Computed values

formula, theory, elastic shear modulus [GPa], modulus of elasticity [GPa]
anti-bixbyite Be3N2, r2SCAN+rVV10, 202, 467